Computed values

* RhTe (space group P63/mmc): r²SCAN shear modulus 39 GPa, Young's modulus 106 GPa